First-principles data

rhombohedral ZnInGaO$_{4}$ [R3m], nitrogen interstitial by r²SCAN with HSE06 band edges (remark: further charges may be stable) → (+/3+) thermodynamic transition level above the valence band edge 1.11 eV, (+/3+) thermodynamic transition level below the conduction band edge 1.90 eV
monoclinic Dy$_{4}$Te$_{3}$S$_{4}$ [C2/m], vacancy on the tellurium sublattice, on the 4i (0.37, 0, 0.63) site by HSE06 hybrid DFT (remark: further charges may be stable; 4f levels left out) → (0/2+) thermodynamic transition level above the valence band edge 0.32 eV, (0/2+) thermodynamic transition level below the conduction band edge 1.75 eV, (2-/0) thermodynamic transition level above the valence band edge 1.90 eV, (2-/0) thermodynamic transition level below the conduction band edge 0.17 eV
MgGa2SiAs4 [I-42m], As vacancy by HSE06 hybrid DFT (remark: further charges may be stable) → (+/3+) thermodynamic transition level above the valence band edge 0.02 eV, (+/3+) thermodynamic transition level below the conduction band edge 1.53 eV, (-/+) thermodynamic transition level above the valence band edge 1.01 eV, (-/+) thermodynamic transition level below the conduction band edge 0.54 eV
delta-GaSe, chlorine on the selenium site, Wyckoff position 2a (0, 0, 0.36) by HSE06 hybrid DFT → (0/+) thermodynamic transition level above the valence band edge 1.24 eV, (0/+) thermodynamic transition level below the conduction band edge 0.62 eV, (-/0) thermodynamic transition level above the valence band edge 1.38 eV, (-/0) thermodynamic transition level below the conduction band edge 0.48 eV
monoclinic Cu$_{2}$MgSiSeS$_{3}$ [Cm], nitrogen on the sulfur site, Wyckoff position 2a (0.89, 0, 0.73) by r²SCAN with HSE06 band edges (remark: further charges may be stable) → (-/0) thermodynamic transition level above the valence band edge 0.77 eV, (-/0) thermodynamic transition level below the conduction band edge 1.91 eV
tetragonal ZnP$_{4}$ [P4$_{1}$2$_{1}$2], germanium on the phosphorus site, 8b position, fractional coordinates 0.07, 0.68, 0.8 by r²SCAN with HSE06 band edges → (-/0) thermodynamic transition level above the valence band edge 0.01 eV, (-/0) thermodynamic transition level below the conduction band edge 1.54 eV
tetragonal ordered GaSb$_{0.5}$P$_{0.5}$ [I$\bar{4}$2d], vacancy on the phosphorus sublattice by r²SCAN with HSE06 band edges → (-/+) thermodynamic transition level above the valence band edge 0.42 eV, (-/+) thermodynamic transition level below the conduction band edge 1.18 eV, (2-/-) thermodynamic transition level above the valence band edge 1.41 eV, (2-/-) thermodynamic transition level below the conduction band edge 0.19 eV, (3-/2-) thermodynamic transition level above the valence band edge 1.47 eV, (3-/2-) thermodynamic transition level below the conduction band edge 0.13 eV
triclinic ZnIn$_{2}$Se$_{2}$S$_{2}$ [P1], lithium on the zinc site by r²SCAN+rVV10 with HSE06 band edges (remark: further charges may be stable) → (-/0) thermodynamic transition level above the valence band edge 0.41 eV, (-/0) thermodynamic transition level below the conduction band edge 1.77 eV
Er2Ge2O7 [P41212], Er vacancy by HSE06 hybrid DFT (remark: 4f levels left out) → (3-/-) thermodynamic transition level above the valence band edge 2.50 eV, (3-/-) thermodynamic transition level below the conduction band edge 3.27 eV
Ba2MgB6O12 [R-3], Mg vacancy by DD-RSH-CAM → (+/2+) thermodynamic transition level above the valence band edge 1.93 eV, (+/2+) thermodynamic transition level below the conduction band edge 7.54 eV, (2-/-) thermodynamic transition level above the valence band edge 3.27 eV, (2-/-) thermodynamic transition level below the conduction band edge 6.21 eV
α-quartz SiO$_{2}$, arsenic-vacancy pair (As$_{\mathrm{Si}}$–V$_{\mathrm{Si}}$) by PBE0 (remark: As_Si–v_Si(-1) has rearranged away from the named sites; the host may rearrange around As_Si–v_Si(-1); As_Si–v_Si(-3) may not be converged) → (3-/-) thermodynamic transition level above the valence band edge 5.57 eV
α-SnS, tin self-interstitial by r²SCAN+rVV10 with HSE06 band edges → (3+/4+) thermodynamic transition level above the valence band edge 0.11 eV, (3+/4+) thermodynamic transition level below the conduction band edge 1.07 eV, (2+/3+) thermodynamic transition level above the valence band edge 0.16 eV, (2+/3+) thermodynamic transition level below the conduction band edge 1.02 eV, (0/2+) thermodynamic transition level above the valence band edge 0.74 eV, (0/2+) thermodynamic transition level below the conduction band edge 0.44 eV
hexagonal LiNbO$_{2}$ [P6$_{3}$/mmc], fluorine on the oxygen site by HSE06 hybrid DFT (remark: further charges may be stable) → (0/+) thermodynamic transition level above the valence band edge 1.37 eV, (0/+) thermodynamic transition level below the conduction band edge 1.03 eV, (-/0) thermodynamic transition level above the valence band edge 1.63 eV, (-/0) thermodynamic transition level below the conduction band edge 0.78 eV
monoclinic ZnBe$_{2}$Se$_{3}$ [Cc], beryllium self-interstitial by r²SCAN with HSE06 band edges (remark: further charges may be stable) → (+/2+) thermodynamic transition level above the valence band edge 2.47 eV, (+/2+) thermodynamic transition level below the conduction band edge 1.07 eV, (-/+) thermodynamic transition level above the valence band edge 2.69 eV, (-/+) thermodynamic transition level below the conduction band edge 0.84 eV, (2-/-) thermodynamic transition level above the valence band edge 2.77 eV, (2-/-) thermodynamic transition level below the conduction band edge 0.77 eV
β-SrHfS$_{3}$, strontium-on-hafnium antisite by DD-RSH-CAM (remark: further charges may be stable) → (2-/0) thermodynamic transition level above the valence band edge 1.15 eV, (2-/0) thermodynamic transition level below the conduction band edge 1.44 eV
monoclinic Sr$_{2}$Ti$_{3}$O$_{8}$ [C2/m], niobium on the titanium site, 4h site at (0, 0.27, 0.5) by HSE06 hybrid DFT (remark: further charges may be stable) → (0/+) thermodynamic transition level above the valence band edge 3.74 eV, (0/+) thermodynamic transition level below the conduction band edge 0.75 eV
alpha-GaN, iron-tin pair (Fe$_{\mathrm{Ga}}$–Sn$_{\mathrm{Ga}}$) by HSE06 hybrid DFT → (0/+) thermodynamic transition level above the valence band edge 2.24 eV, (0/+) thermodynamic transition level below the conduction band edge 0.95 eV
wurtzite BeTe [P63mc], interstitial Cu by HSE06 hybrid DFT → (0/+) thermodynamic transition level above the valence band edge 2.08 eV, (0/+) thermodynamic transition level below the conduction band edge 0.84 eV, (-/0) thermodynamic transition level above the valence band edge 2.43 eV, (-/0) thermodynamic transition level below the conduction band edge 0.48 eV
tetragonal ordered CdTe$_{0.5}$Se$_{0.5}$ [P$\bar{4}$m2], indium on the cadmium site by r²SCAN+rVV10 with HSE06 band edges → (0/+) thermodynamic transition level above the valence band edge 1.34 eV, (0/+) thermodynamic transition level below the conduction band edge 0.01 eV
tetragonal ordered Mg$_{0.5}$Cd$_{0.5}$GeAs$_{2}$ [I$\bar{4}$], lithium on the magnesium site by HSE06 hybrid DFT → (-/0) thermodynamic transition level above the valence band edge 0.02 eV, (-/0) thermodynamic transition level below the conduction band edge 1.09 eV
Cs2ZnAt4 [P21/m], At vacancy, site 4f at 0.45 0.51 0.71 by HSE06 hybrid DFT (remark: further charges may be stable) → (-/+) thermodynamic transition level above the valence band edge 2.26 eV, (-/+) thermodynamic transition level below the conduction band edge 0.80 eV
cubic Pa$_{3}$Rh$_{3}$Sb$_{4}$ [I$\bar{4}$3d], hydrogen interstitial by r²SCAN with HSE06 band edges → (0/+) thermodynamic transition level above the valence band edge 0.62 eV, (0/+) thermodynamic transition level below the conduction band edge 0.29 eV
monoclinic Cu$_{2}$HgSiSe$_{3}$S [Cm], magnesium on the copper site by r²SCAN with HSE06 band edges → (0/+) thermodynamic transition level above the valence band edge 1.07 eV, (0/+) thermodynamic transition level below the conduction band edge 0.01 eV
orthorhombic CH$_{10}$AlFN$_{2}$O$_{6}$P$_{2}$ [Cmcm], vacancy on the hydrogen sublattice, site (0, 0.52, 0.63), multiplicity 8, Wyckoff letter f by r²SCAN+rVV10 with HSE06 band edges → (0/+) thermodynamic transition level above the valence band edge 1.26 eV, (0/+) thermodynamic transition level below the conduction band edge 6.08 eV, (-/0) thermodynamic transition level above the valence band edge 4.04 eV, (-/0) thermodynamic transition level below the conduction band edge 3.30 eV
TaON [C2/m], N vacancy, site 4i at 0.05 0 0.86 by HSE06 hybrid DFT → (+/3+) thermodynamic transition level above the valence band edge 2.50 eV, (+/3+) thermodynamic transition level below the conduction band edge 0.87 eV
cubic ordered Mg$_{0.75}$Hg$_{0.25}$Te [P$\bar{4}$3m], magnesium self-interstitial by HSE06 hybrid DFT (remark: further charges may be stable) → (+/2+) thermodynamic transition level above the valence band edge 1.89 eV, (+/2+) thermodynamic transition level below the conduction band edge 0.10 eV, (0/+) thermodynamic transition level above the valence band edge 1.96 eV, (0/+) thermodynamic transition level below the conduction band edge 0.03 eV
orthorhombic CdSnAsP [I2$_{1}$2$_{1}$2$_{1}$], nickel on the tin site by r²SCAN+rVV10 with HSE06 band edges → (-/0) thermodynamic transition level above the valence band edge 0.32 eV, (-/0) thermodynamic transition level below the conduction band edge 0.43 eV
TlGeS2 [Pnma], N on S's site, site 8d at 0.16 0.5 0.65 by r²SCAN+rVV10 with HSE06 band edges → (-/0) thermodynamic transition level above the valence band edge 0.59 eV, (-/0) thermodynamic transition level below the conduction band edge 1.52 eV
ferroelectric orthorhombic HfO$_{2}$, strontium on the hafnium site by r2SCAN meta-GGA (remark: the host may rearrange around Sr_Hf(+1)) → (0/+) thermodynamic transition level above the valence band edge 0.07 eV
tungstenite (WS$_{2}$) [P6$_{3}$/mmc], zinc on the tungsten site by r²SCAN+rVV10 with HSE06 band edges (remark: further charges may be stable) → (-/0) thermodynamic transition level above the valence band edge 0.32 eV, (-/0) thermodynamic transition level below the conduction band edge 1.26 eV, (2-/-) thermodynamic transition level above the valence band edge 1.06 eV, (2-/-) thermodynamic transition level below the conduction band edge 0.51 eV
Hg2CdZnS4 [I-42m], interstitial H by HSE06 hybrid DFT → (0/+) thermodynamic transition level above the valence band edge 1.37 eV, (0/+) thermodynamic transition level below the conduction band edge 0.00 eV
beta-SnB$_{4}$O$_{7}$, nitrogen on the oxygen site, 4b position, fractional coordinates 0.22, 0.87, 0.27 by r²SCAN with HSE06 band edges (remark: further charges may be stable) → (-/0) thermodynamic transition level above the valence band edge 1.13 eV, (-/0) thermodynamic transition level below the conduction band edge 3.66 eV